formula	space group	case	theory	result
Zr3VCN	Imm2	constrained to the Ti3VCN lattice	PBEsol+DMFT	Sommerfeld constant 6.744 mJ/(mol K²)
zirconium titanium molybdenum oxide (ZrTiMoO6)	Pc	-	r2SCAN+U	phonon entropy at 50 K 7.2 J/(mol K); phonon entropy at 100 K 32.4 J/(mol K); phonon entropy at 200 K 99.0 J/(mol K); phonon entropy at 298 K 160.2 J/(mol K); phonon entropy at 600 K 294.3 J/(mol K); phonon entropy at 1000 K 404.1 J/(mol K)
Ru-Fe-Ir compound RuFeIr4	Pmmm	-	PBEsol+DMFT	Sommerfeld constant 25.440 mJ/(mol K²)
VTaSiC3	P3m1	-	PBEsol+DMFT	Sommerfeld constant 8.472 mJ/(mol K²)
V-Fe-Co compound VFeCo2	R-3m	-	r2SCAN	ΔE_hull 176 meV/atom; crystal binding energy relative to isolated atoms 4.71 eV/atom; N(EF) 0.77 per eV per atom; γ_band 7.24 mJ/(mol K²); D_calc 8.25 g/cm^3
Y-Pd-Ag compound Y3Pd7Ag2	R-3m	-	r2SCAN	ΔE_hull 153 meV/atom; crystal binding energy relative to isolated atoms 4.54 eV/atom; N(EF) 0.39 per eV per atom; γ_band 11.2 mJ/(mol K²); D_calc 9.13 g/cm^3
bismuth scandium oxide (BiScO4)	Cmmm	-	r2SCAN	constant-volume heat capacity at 50 K 16.2 J/(mol K); constant-volume heat capacity at 100 K 46.2 J/(mol K); constant-volume heat capacity at 200 K 92.4 J/(mol K); constant-volume heat capacity at 298 K 116.4 J/(mol K); constant-volume heat capacity at 600 K 139.8 J/(mol K); constant-volume heat capacity at 1000 K 145.8 J/(mol K)
W4V2CN	P-3m1	constrained to the Ti4V2CN lattice	PBEsol+DMFT	Sommerfeld constant 22.672 mJ/(mol K²)
AuGa	Cmcm	-	r2SCAN	ΔE_hull 34 meV/atom; crystal binding energy relative to isolated atoms 3.32 eV/atom; N(EF) 0.30 per eV per atom; γ_band 1.42 mJ/(mol K²); D_calc 11.92 g/cm^3; ΔHf (incl. SOC) -0.199 eV/atom
Mn-Pt-Au compound Mn3Pt12Au	P4/mmm	-	r2SCAN	ΔE_hull 17 meV/atom; crystal binding energy relative to isolated atoms 5.46 eV/atom; N(EF) 0.77 per eV per atom; γ_band 29.1 mJ/(mol K²); D_calc 18.5 g/cm^3; ΔHf (incl. SOC) -0.359 eV/atom
strontium palladium copper germanide (SrPdCuGe2)	I-4m2	-	PBEsol+DMFT	Sommerfeld constant 5.880 mJ/(mol K²)
calcium magnesium gallium nitride (CaMg2Ga2N4)	Cm	-	r2SCAN	phonon entropy at 50 K 6.3 J/(mol K); phonon entropy at 100 K 32.4 J/(mol K); phonon entropy at 200 K 99.9 J/(mol K); phonon entropy at 298 K 160.2 J/(mol K); phonon entropy at 600 K 294.3 J/(mol K); phonon entropy at 1000 K 403.2 J/(mol K)